DFT results

- UBrClF (R3m): HSE06 hybrid DFT calculated monolayer band gap 2.87 eV
- C30H34Co2N4O8 (P-1): HSE06 hybrid DFT calculated monolayer band gap 3.94 eV
- BaSn₂O₃ (C2/m): r2SCAN+rVV10 calculated monolayer band gap 2.50 eV, calculated smallest direct gap of the isolated layer 2.71 eV, calculated monolayer bandgap with SOC 2.49 eV
- NiHfCl₆ (P3̄1c): HSE06 hybrid DFT calculated monolayer band gap 4.58 eV
- NaBrF₆ (C2/m): HSE06 hybrid DFT calculated monolayer band gap 5.27 eV